Calculated properties

* LaCoNi [Imma, #74]: DFT-r2SCAN volume of the conventional unit cell 198.0 Å³, number of atoms in the cell 12
* rhombohedral In<sub>2</sub>O<sub>3</sub>: DFT-r2SCAN conventional cell volume (hexagonal axes) 382.6 Å³, number of atoms in the cell 30
* Mo3Se2S2 [P1]: DFT-r2SCAN unit-cell volume (14 atoms) 285.2 Å³
* rock-salt ThN: r²SCAN-L volume of the conventional unit cell 138.6 Å³, number of formula units Z 4